Computed values

crystal & space group & method & magnitude of the longitudinal piezoelectric coefficient d33 along c [pC/N] \\
\hline
MgO₃Zr & R3c, rhombohedral & r2SCAN, for one domain at 0 K & 1.4 \\